DFT results

DFT (r2SCAN) gives Ga2InB2P5 (R3m) (at 1.5 gigapascals) a lattice constant a of 3.637 Å, a lattice parameter c of 45.73 Å, a crystal density of 4.097 g cm⁻³ and a mean nearest-neighbour distance of 2.142 Å. DFT (r2SCAN) predicts that Ba5CAs2 (Pnma) has a ΔEf of -0.7 eV per atom.